According to r2SCAN+rVV10, KNa₂SbBr₆ (R3, rhombohedral) has a me* (DOS) of 8.9 m_e, an effective density of states for electrons at room temperature of 6.7e+20 cm^-3, an energy offset of the second conduction band from the first of 0.01 eV, an effective mass of a hole (m*h) of 13 m_e, a valence band DOS mass of 17 m_e and a NV (300 K) of 1.8e+21 cm^-3.

According to PET-OMat-S (machine-learned potential), MgYZn₂Ga (I-4m2, tetragonal) has an elastic tensor component C11 of 64.90 GPa, an elastic tensor component C12 of 72.68 GPa, an elastic tensor component C13 of 50.62 GPa, an elastic tensor component C33 of 99.36 GPa and an elastic tensor component C44 of 40.11 GPa.

According to DFT-LDA, CuCN (R3m, rhombohedral) (using the AgCN cell parameters) (remark: doubtful: it relaxed to a cell whose proportions differ from the given one's by over 8%) has a lowest zone-center optical phonon frequency (negative if imaginary) of 172.6 cm⁻¹.

According to r2SCAN + spin-orbit coupling, electrons in Rb2S3 (Cmc21) has a maximum power factor per unit relaxation time (PF/τ) at room temperature of 5.9 ×10¹⁰ W/(m K² s), a maximum power factor per unit relaxation time (PF/τ) at 600 K of 16 ×10¹⁰ W/(m K² s) and a maximum power factor per unit relaxation time (PF/τ) at 900 K of 27 ×10¹⁰ W/(m K² s).

At the r²SCAN level, ordered Mg₀.₆₂₅Zn₀.₃₇₅ (I4/mcm, tetragonal) shows a reflectance at 450 nm of 87 %, a reflectance at 550 nm of 86 %, a reflectance at 633 nm of 86 % and a reflectance at 650 nm of 86 %.

According to r²SCAN, InScGe₂O₇ (C2, monoclinic) has an electron band mass of 0.39 m_e.

According to rVV10, Mg₂HgI₄ (R-3m, rhombohedral) has an electron band mass of 0.43 m_e.

At the r2SCAN+rVV10 level, La₄MnSe₇ (Cm, monoclinic) shows a ΔE_hull of 69 meV per atom, an E_coh per atom of 5.32 eV/atom and a volumetric mass density of 5.76 g/cm^3.

At the r²SCAN level, K₃PO₄ (Pnma, orthorhombic) shows a net magnetic moment μ of 0.00 μ_B/atom.

According to r2SCAN+U, YbCu₂Mo₃O₁₂ (P2₁/m, monoclinic) has a saturation magnetisation μ_0M_s of 0.096 T and a spin polarization P at the Fermi energy of -100 %.

According to r2SCAN with HSE06 band edges, a H interstitial in lithium niobite (LiNbO₂) (in the growth limit that most favours this defect) has a defect formation energy E^f for a mid-gap Fermi level of 2.97 eV.

At the r²SCAN level, Ba₂Cu₁₂Zn₅ (R-3m, rhombohedral) shows a volume per atom of 15.5 Å^3/atom.